Computed values

At the DFT-r2SCAN level, a random alloy of Cu2Zn0.667Mg0.333SiSe4 (Pmn21) shows an average nearest-neighbor distance d(Zn–Se) of 2.48 Å and an average nearest-neighbor distance d(Mg–Se) of 2.57 Å.